{"formula": "lanthanum scandium aluminum oxide LaScAl2O6", "sg": "P4/mmm", "xc": "r²SCAN", "volume [Å³ per atom]": 10.1}
{"formula": "TiZn", "sg": "Pmma", "case": "on the lattice of TiAl", "xc": "r²SCAN", "resistivity at 300 K [μΩ cm]": 40.6}
{"formula": "Zr-Ru-Ag compound Zr5Ru4Ag", "sg": "P4/mmm", "xc": "r²SCAN", "bulk modulus [GPa]": 168}
{"formula": "CN", "sg": "Pnnm", "xc": "MS-PBEl", "volume [Å³ per atom]": 6.2}
{"formula": "Cu2ZnGeSe4(001) (I-42m) on an AgAuF4(100) (I4/mcm) substrate", "xc": "r2SCAN+rVV10 with HSE06 band edges", "valence offset (film less substrate) [eV]": 1.34, "conduction offset (film less substrate) [eV]": -0.17}
{"formula": "tantalum zinc germanide Ta4ZnGe", "sg": "P4/mcc", "xc": "r²SCAN", "states at the Fermi level [per eV per atom]": 0.53}
{"formula": "SnGe5Se3S3", "sg": "Cm", "xc": "GGA-PBEsol", "density [g/cm³]": 5.332, "mean distance to the nearest neighbour [Å]": 2.638, "lattice constant a [Å]": 13.09, "lattice constant b [Å]": 3.880, "lattice constant c [Å]": 11.10, "β of the conventional cell [°]": 115.7}
{"formula": "C12H28O4P2Se4", "sg": "P-1", "xc": "r2SCAN+rVV10", "electrons per atom (filled shells, C 2p)": 3.0, "band centre from the valence band top (filled shells, C 2p) [eV]": -4.83, "electrons per atom (filled shells, H 1s)": 0.7, "band centre from the valence band top (filled shells, H 1s) [eV]": -4.81, "electrons per atom (filled shells, P 3p)": 1.7, "band centre from the valence band top (filled shells, P 3p) [eV]": -6.08}
{"formula": "cadmium zinc selenide CdZn3Se4", "sg": "P-43m", "xc": "ensemble Monte Carlo (on r2SCAN's valleys corrected by HSE06)", "fall of the electrons' velocity between the field of its maximum and twice that field [%]": 35, "maximum drift velocity of electrons [10⁷ cm/s]": 1.83, "field at which electrons reach 90% of their maximum velocity [kV/cm]": 22, "electron mobility along the field by Monte Carlo [cm²/(V s)]": 880, "field at the electrons' peak velocity [kV/cm]": 28, "mean energy of electrons at 100 kV/cm [eV]": 1.356}
{"formula": "AgSbAsO6", "sg": "C2/c", "case": "(11-2) surface, ending in O over O and O, from the bulk band edges", "xc": "r²SCAN", "surface electron affinity [eV]": 6.92}
{"formula": "lithium barium aluminum sulfide LiBa2AlS4", "sg": "P2_1/m", "case": "at T = 300 K", "xc": "r2SCAN+rVV10", "lattice thermal conductivity [W/(m K)]": 1.3, "isotopically pure lattice thermal conductivity [W/(m K)]": 1.4, "lattice thermal conductivity in 100 nm grains [W/(m K)]": 1.0, "lattice thermal diffusivity [mm²/s]": 0.89, "isochoric heat capacity [MJ/(m³ K)]": 1.51, "heat capacity weighted anharmonic linewidth percent of frequency": 4.2}
{"formula": "C16H11BrCl2O2", "sg": "P-1", "xc": "r²SCAN", "r2SCAN gap without the coupling [eV]": 2.18}
{"formula": "FeB-type titanium monosilicide", "case": "element: Si, hole: whole", "xc": "r2SCAN, with a whole hole", "first inflection of the Si K edge with a whole hole [eV]": 1839.1, "first peak of the Si K edge with a whole hole [eV]": 1843.1, "cross-section at the first peak of the Si K edge with a whole hole [Mb]": 0.189, "tallest peak of the Si K edge with a whole hole [eV]": 1843.1}
{"formula": "BaLa2IrO8", "sg": "P2/m", "case": "at T = 300 K", "xc": "r²SCAN", "cubic forces at classical thermal displacements percent of harmonic": 16, "four phonon percent of heat carrying phonons scattering": 10, "tunnelling percent of conductivity": 8}
{"formula": "(11-20)-oriented Ga3Be2BO8 surface", "sg": "R3", "xc": "r²SCAN", "surface energy [J/m²]": 1.21}
{"formula": "CsSn2F5", "sg": "I4/mmm", "xc": "PET-MAD-S 1.6 (machine-learned potential)", "lowest optical phonon at the zone centre (negative if imaginary) [cm⁻¹]": -149.0}
{"formula": "La6Ir2O", "sg": "P21/c", "xc": "r²SCAN", "elastic constant (C44) [GPa]": 21.4, "elastic constant (C55) [GPa]": 14.0, "elastic constant (C66) [GPa]": 21.2, "elastic constant (C15) [GPa]": 1.0, "elastic constant (C25) [GPa]": -0.2, "elastic constant (C35) [GPa]": -1.6}
{"formula": "Y2Ni2Pt5Al", "sg": "P4/mbm", "xc": "r²SCAN", "sizes of spin moments (with spin-orbit coupling, Ni) [μB]": 0.21, "net spin moment (with spin-orbit coupling) [μB per formula unit]": 0.48}
{"formula": "Pt2RhNiMg4Sb4", "sg": "I222", "xc": "PET-OMat-S (machine-learned potential)", "bulk modulus [GPa]": 76}
{"formula": "rubidium potassium gallium fluoride Rb2KGa3F12", "sg": "R-3m", "xc": "r²SCAN", "mean Bader charge (Rb) [e]": 0.94, "mean Bader charge (K) [e]": 0.90, "mean Bader charge (Ga) [e]": 2.20, "mean Bader charge (F) [e]": -0.78}
{"formula": "magnesium scandium niobium oxide Mg2ScNbO6", "sg": "Fm-3m", "xc": "GGA-PBEsol", "theoretical band gap [eV]": 1.14}
{"formula": "rubidium silver chloride Rb4AgCl6", "sg": "P4/mnc", "xc": "r2SCAN+rVV10", "electron density of states mass [m_e]": 6.8, "effective density of conduction states at 300 K [per cm³]": 4.5e+20, "distance to the next conduction band of its spin [eV]": 4.27, "hole mass [m_e]": 3.9, "hole density of states mass [m_e]": 6.9, "effective density of valence states at 300 K [per cm³]": 4.6e+20}
{"formula": "ZrFeSb", "sg": "F-43m", "xc": "r²SCAN", "largest atomic moment [μB]": 1.67, "magnetisation [T]": 0.20, "size of the spin polarisation at Fermi level [%]": 99, "lead of parallel spins over the best other order [meV per magnetic atom]": 13}
{"formula": "Ca-Pd-In compound CaPd4In", "sg": "F-43m", "xc": "r²SCAN", "unscreened plasma energy of free electrons [eV]": 4.21, "lowest plasmon [eV]": 8.74, "plasmonic quality −ε1/ε2 at 633 nm": 0.42, "sunlight absorbed by an opaque piece [%]": 35, "daylight through a 10 nm film [%]": 22, "mean interband ε2 from 800 to 2500 nm": 45}
{"formula": "CaSr3S2O2", "sg": "P4/mmm", "xc": "GGA-PBEsol", "remark": "doubtful: the cell and its end members may not have kept one structure", "energy of mixing from Sr3CaO4 and Sr3CaS4 in the Pm-3m structure [meV/atom]": 266.3}
{"formula": "(012)-oriented MoWTe2S2 surface", "sg": "Pmc2_1", "xc": "r2SCAN+rVV10", "remark": "may be polar", "surface energy [J/m²]": 0.95}
{"formula": "Mn2RhSi", "sg": "I-4m2", "xc": "r²SCAN", "plasma frequency [eV]": 2.28, "rms Fermi velocity [×10⁵ m/s]": 2.26, "resistivity times mean free path [×10⁻¹⁶ Ω m²]": 22.7, "lowest plasma frequency [eV]": 2.28, "highest plasma frequency [eV]": 2.29, "resistivity times mean free path along best axis [×10⁻¹⁶ Ω m²]": 22.2}
{"formula": "C26H32Cl2N4NiO2", "sg": "P-1", "xc": "r2SCAN+rVV10", "electrons per atom (filled shells, C 2p)": 2.8, "band centre from the valence band top (filled shells, C 2p) [eV]": -5.25, "electrons per atom (filled shells, O 2p)": 5.0, "band centre from the valence band top (filled shells, O 2p) [eV]": -5.46, "electrons per atom (filled shells, Cl 3p)": 5.7, "band centre from the valence band top (filled shells, Cl 3p) [eV]": -2.23}
{"formula": "Sr3BO3P", "sg": "P6_3/mmc", "case": "holes", "xc": "r2SCAN with spin–orbit coupling", "Seebeck coefficient at 900 K (doping 1e+18 per cm³) [μV/K]": 764, "Seebeck coefficient at 900 K (doping 1e+19 per cm³) [μV/K]": 565, "Seebeck coefficient at 900 K (doping 1e+20 per cm³) [μV/K]": 366, "Seebeck coefficient at 900 K (doping 1e+21 per cm³) [μV/K]": 165}
{"formula": "Ni5GeP", "sg": "P4/mmm", "xc": "r²SCAN", "states at the Fermi level [per eV per atom]": 0.59}
{"formula": "Y-Mn-Bi compound Y6MnBi2", "sg": "P-62m", "xc": "r2SCAN+rVV10", "resistivity times mean free path along worst axis [×10⁻¹⁶ Ω m²]": 106, "spin polarisation of current [%]": 35}
{"formula": "Ba2Al", "sg": "I4/mmm", "xc": "r2SCAN+rVV10", "mean Bader charge (Ba) [e]": 0.82, "mean Bader charge (Al) [e]": -1.65}